First-principles data

* Cd(HSO₄)₂ (P2₁/c): r²SCAN+rVV10 shifted to the HSE06 gap refractive index in the long-wavelength limit 1.62, ε_inf 2.64, refractive index n (λ = 589 nm) 1.64, Δn (long-wavelength limit) 0.022, birefringence value (Δn) at λ = 589 nm 0.023, Abbe number 79
* Ho₅Ir₃ (P6₃/mcm): DFT (r2SCAN) hyperbolic spectral bandwidth Δ(ħω) 0.00 eV, interband ε_2 averaged over 800–2500 nm 43
* Rb₂LuGaBr₅Cl (P1): DFT-PBEsol (remark: doubtful) m_e* 0.55 m₀
* CaAg2V4O12 (P4/nbm): r²SCAN shifted to the HSE06 gap refractive index for 589 nm light polarised normal to the c axis 2.27, refractive index n in the crystallographic c direction at λ = 589 nm 2.41
* RbI (100)/ZnWO₄ (110) heterojunction: r²SCAN+rVV10 with HSE06 band edges VBM of the film relative to the substrate 1.56 eV, CBM of the film relative to the substrate 1.82 eV
* MnCoRuGe (F4̄3m): DFT (r2SCAN) density of electronic states at ε_F 0.34 per eV per atom
* NaScNb(PO₄)₃ (R3c): hybrid DFT (HSE06) calculated minimum direct band gap 4.18 eV, calculated SOC-corrected band gap 4.16 eV
* Fe₂Co₃Pt₄ (C2/m): DFT (r2SCAN) distance between nearest cobalt atoms 2.48 Å, distance between the nearest cobalt and platinum atoms 2.59 Å, distance between the nearest iron and cobalt atoms 2.61 Å
* AgSO₄ (I4̄), (100) surface, 5.9 Å film: hybrid DFT (HSE06) electronic DOS in a window of about ±0.2 eV centered on the Fermi energy 0.417 states/eV per atom
* Co₇(TeO₃)₄Br₆ (C2/c): r²SCAN+U magnetisation μ_0M 0.064 T
* RbBa₂PuBr₈ (Pmmm): r²SCAN+rVV10 conduction-band density-of-states effective mass 8.5 m₀, 300 K effective density of conduction-band states N_C 6.3e+20 cm^-3, energy separation to the next conduction band of the same spin 0.00 eV, energy separation to the opposite-spin conduction band minimum 1.71 eV, effective mass of a hole (m*_h) 9.4 m₀, m_dh* 6.4 m₀
* LuPtSn (P6̄2m): DFT (r2SCAN) magnetic moment per atom 0.00 μB/atom
* Y₂TiInN (P4/mmm): DFT (r2SCAN) real part of the dielectric function at 633 nm 3.6, ε_2 at 633 nm 19
* Sr₂AgBi (P4/mmm): hybrid DFT (HSE06) calculated band gap E_g 0.00 eV
* L12 TiPt₃ (Pm3̄m), Pb on the Ti site, 1 in 8: DFT-PBEsol (remark: doubtful) electronic DOS in a window of about ±0.4 eV centered on the Fermi energy 0.636 states/eV per atom
* TiTa₆Nb (Amm2): DFT (r2SCAN) Ti 3d electron count per atom (filled states) 2.8, DOS-weighted average of E − E_F over occupied Ti 3d states -1.18 eV, Ta 5d electron count per atom (filled states) 4.0, DOS-weighted average of E − E_F over occupied Ta 5d states -1.71 eV, Nb 4d electron count per atom (filled states) 4.4, DOS-weighted average of E − E_F over occupied Nb 4d states -1.67 eV
* Gd(TeO₃)F (P2₁/m): DFT (r2SCAN) Te 5p electron count per atom (filled states) 1.9, VBM-referenced center of mass of the occupied Te 5p partial DOS -3.90 eV, O 2p electron count per atom (filled states) 4.9, VBM-referenced center of mass of the occupied O 2p partial DOS -2.27 eV, F 2p electron count per atom (filled states) 5.6, VBM-referenced center of mass of the occupied F 2p partial DOS -3.47 eV
* Hf₄AuGeN₂ (P6̄m2): DFT (r2SCAN) real part of the dielectric function at 633 nm -4.8, ε_2 at 633 nm 19
* InSe (C2/m): r²SCAN+rVV10 and r²SCAN electron Fröhlich parameter α_e 0.654, conduction-band polaron binding energy 15 meV, conduction-band polaron mass 0.27 m₀, valence-band Fröhlich constant 1.11, binding energy of the hole polaron 26 meV, effective mass of the hole polaron 0.54 m₀
* LaPt₆Ga₄ (P6̄m2): DFT (r2SCAN) distance between the nearest platinum and gallium atoms 2.52 Å, distance between the nearest lanthanum and platinum atoms 3.20 Å
* BaY₂S₄ (Cmcm), at 300 K: r²SCAN+rVV10 cubic anharmonic force as a percentage of the harmonic force at classical thermal displacements 18, percentage contribution of four-phonon processes to the scattering of heat-carrying phonons 11, wave-like tunneling share of κ_L in percent 5
* TaNi₄Al₅ (P4/mmm): SevenNet-0 (machine-learned potential) lowest ω_opt(Γ) (< 0 if imaginary) 56.23 1/cm
* CuTeF₆ (P1̄): r²SCAN shifted to the HSE06 gap optical absorption edge at 1 μm⁻¹ (direct transitions only) 3.00 eV, calculated E_onset − E_g 0.34 eV, optical absorption edge at 10 μm⁻¹ (direct transitions only) 3.03 eV, direct absorption coefficient at 589 nm 0.00 per μm, ideal PCE at 0.5 μm absorber thickness (direct transitions only) 4.0 %
* K₃In₂Br₅ (I4/mmm): mBEEF calculated E_g^dir 2.498 eV
* LaN (100)/rhombohedral Al₂O₃ (112̄3) heterojunction: r²SCAN+rVV10 with HSE06 band edges VBM of the film relative to the substrate 3.69 eV, CBM of the film relative to the substrate -3.87 eV
* Y₃ScS₆ (Ia3̄): DFT (r2SCAN) rigidity modulus 30 GPa, Young's modulus E 79 GPa
* Sc₃HfSn₂N₂ (P3m1): BEEF-vdW electronic DOS in a window of about ±0.2 eV centered on the Fermi energy 0.381 states/eV per atom
* YCoSn (P-62m): DFT (r2SCAN) logarithmic derivative of the magnetic moment with respect to volume 1.19, bulk modulus under hydrostatic loading 88.7 GPa
* BiMnIrO₆ (P4₂nm): hybrid DFT (HSE06) highest Mn on-site moment magnitude within atom-centered spheres 3.47 μ_B, highest Ir on-site moment magnitude within atom-centered spheres 0.51 μ_B
* SrAgBiSe3 (P21/m): r²SCAN+rVV10 and r²SCAN electron Fröhlich parameter α_e 1.33, conduction-band polaron binding energy 27 meV, conduction-band polaron mass 0.42 m₀, valence-band Fröhlich constant 2.96, binding energy of the hole polaron 62 meV
* TmCoSn (Pnma), (101) surface, TmSn-terminated, with Tm beneath: DFT (r2SCAN) surface formation energy 1.14 J/m²
* Cu3Te2Se (Imm2): DFT (r2SCAN) 450 nm reflectance 16 %, 550 nm reflectance 76 %, 633 nm reflectance 83 %, 650 nm reflectance 85 %